Computed values

compound  symmetry  system  theory  remark  result
triclinic C6H4F8N2O6  P-1  under biaxial strain of +1.6% in the (100) plane  HISS  doubtful  electron effective mass 8.22 m_e
orthorhombic digold trioxide  Fdd2  temperature: 300  DFT-HSE06  -  lattice thermal conductivity along c at 300 K by the Boltzmann equation in HSE06 23.24 W/(m K)
Ba3Bi2O6  P-1  electrons  HSE06 with spin–orbit coupling  -  Seebeck coefficient at 600 K (doping 1e+18 per cm³) -710 μV/K; Seebeck coefficient at 600 K (doping 1e+19 per cm³) -511 μV/K; Seebeck coefficient at 600 K (doping 1e+20 per cm³) -313 μV/K; Seebeck coefficient at 600 K (doping 1e+21 per cm³) -114 μV/K
Ni3Pt7  C2/m  -  DFT-r2SCAN  -  states at Fermi level with spin-orbit coupling 1.03 per eV per atom; cohesive energy with spin-orbit coupling 5.06 eV/atom